DFT results

chalcopyrite BeCN₂ in I-42d
functional: PBE
density ρ: 3.29 g cm⁻³
cohesive energy of the solid: 5.89 eV/atom

Hg₂CdCa₃ in P-3m1
functional: PBEsol
density ρ: 6.724 g cm⁻³
avg. NN distance r_NN: 3.204 Å
lattice parameter a: 5.284 Å
c-axis lattice parameter: 6.474 Å
mean interatomic distance between mercury and its 8 nearest neighbouring atoms: 3.230 Å
mean interatomic distance between cadmium and its 8 nearest neighbouring atoms: 3.251 Å

BiSr₂AgS₄ in Cmmm
functional: r2SCAN
density ρ: 5.10 g cm⁻³
decomposition energy (negative if stable): 30 meV/atom
cohesive energy of the solid: 3.93 eV/atom

SrAlO(BO3) in P-6
functional: r2SCAN
density ρ: 3.96 g cm⁻³
decomposition energy (negative if stable): 53 meV/atom
cohesive energy of the solid: 6.36 eV/atom

Ga₂CuNi₅ in R-3m
functional: r2SCAN
density ρ: 9.20 g cm⁻³
decomposition energy (negative if stable): 34 meV/atom
cohesive energy of the solid: 4.34 eV/atom
N(E_F): 0.66 per eV per atom

CoH₃TeO₆ in P6₃
functional: r2SCAN+rVV10
density ρ: 4.66 g cm⁻³
decomposition energy (negative if stable): 43 meV/atom
cohesive energy of the solid: 3.98 eV/atom

Cs₂MoO₆Se in Pnma
functional: r2SCAN+U
density ρ: 4.38 g cm⁻³
decomposition energy (negative if stable): 42 meV/atom

MoTl₂O₄ in C2/m
functional: r2SCAN+rVV10
density ρ: 7.17 g cm⁻³
decomposition energy (negative if stable): 10 meV/atom
cohesive energy of the solid: 4.83 eV/atom

Tl3CuTe2 in Pmn21
functional: r2SCAN+rVV10
density ρ: 8.40 g cm⁻³
cohesive energy of the solid: 2.90 eV/atom
N(E_F): 0.012 per eV per atom

Bi₃Y in P6₃/mmc
functional: r2SCAN
density ρ: 9.82 g cm⁻³
decomposition energy (negative if stable): 207 meV/atom
cohesive energy of the solid: 3.10 eV/atom
N(E_F): 0.52 per eV per atom

Co₂BO₆C in P-1
functional: r2SCAN
density ρ: 4.47 g cm⁻³
decomposition energy (negative if stable): 51 meV/atom
cohesive energy of the solid: 5.64 eV/atom
N(E_F): 0.14 per eV per atom

VAgRb₂S₄ in Fddd
functional: r2SCAN+rVV10
density ρ: 3.46 g cm⁻³
decomposition energy (negative if stable): -29 meV/atom
cohesive energy of the solid: 3.88 eV/atom

BeRb₃F₅ in P-43m
functional: PBE
density ρ: 3.27 g cm⁻³
decomposition energy (negative if stable): 24 meV/atom
cohesive energy of the solid: 4.26 eV/atom

NiCaRb₂H₆ in Fm-3m
functional: r2SCAN
density ρ: 3.30 g cm⁻³
decomposition energy (negative if stable): 139 meV/atom
cohesive energy of the solid: 2.48 eV/atom

AuPt in P4/mmm
functional: PBEsol
density ρ: 20.41 g cm⁻³
avg. NN distance r_NN: 2.803 Å
mean interatomic distance between platinum and its 12 nearest neighbouring atoms: 2.825 Å
mean interatomic distance between gold and its 12 nearest neighbouring atoms: 2.825 Å

V₆O₁₃ in C2/m
functional: r2SCAN
density ρ: 3.95 g cm⁻³
cohesive energy of the solid: 6.01 eV/atom
lab value: density 3.92 g/cm³

CrScS₃ in Pnma
functional: r2SCAN
density ρ: 3.64 g cm⁻³
decomposition energy (negative if stable): 66 meV/atom
cohesive energy of the solid: 4.83 eV/atom

BiKF₄ in P2₁/m
functional: r2SCAN
density ρ: 5.91 g cm⁻³
decomposition energy (negative if stable): 23 meV/atom
cohesive energy of the solid: 3.88 eV/atom

rock-salt RbBr in Fm-3m
functional: r2SCAN+rVV10
density ρ: 3.42 g cm⁻³
decomposition energy (negative if stable): -312 meV/atom
cohesive energy of the solid: 3.14 eV/atom
lab value: density 3.35 g/cm³ (single crystal, 300 K), cohesive energy 584 kJ/mol (heats of formation)

SnICl in Pnma
functional: r2SCAN+rVV10
density ρ: 5.12 g cm⁻³
decomposition energy (negative if stable): 21 meV/atom
cohesive energy of the solid: 2.94 eV/atom

Ra2OSe in P4/nmm
functional: r2SCAN
density ρ: 7.00 g cm⁻³
decomposition energy (negative if stable): 27 meV/atom
cohesive energy of the solid: 4.43 eV/atom

hexagonal Y₃Si₅
functional: r2SCAN
density ρ: 4.26 g cm⁻³
decomposition energy (negative if stable): 15 meV/atom
cohesive energy of the solid: 5.17 eV/atom
N(E_F): 0.33 per eV per atom

MgCo2Ge in Fm-3m
functional: r2SCAN
density ρ: 7.32 g cm⁻³
cohesive energy of the solid: 3.79 eV/atom
N(E_F): 0.211 per eV per atom

FeCu₄LiO₈ in F-43m
functional: r2SCAN
density ρ: 5.35 g cm⁻³
decomposition energy (negative if stable): 4 meV/atom
cohesive energy of the solid: 4.18 eV/atom